First-principles data

zincblende ZnS (F-43m, cubic), Cl_S-Va_Zn complex by DFT (r2SCAN) -> pair binding energy (> 0 is attractive) for Cl_S⁺¹ + Va_Zn⁻² -> (Cl_S-Va_Zn)⁻¹ 1.44 eV
Ag2Hf3OF12 (R-3m, rhombohedral) by DFT (r2SCAN) -> VB1–VB2 splitting 0.00 eV